Calculations on TiH$_{2}$ (P4$_{2}$/mnm, No. 136) with rSCAN (remark: doubtful: it includes the strain energy of another functional's geometry) yield an E − E$_{fluorite}$ of 214.3 meV per atom.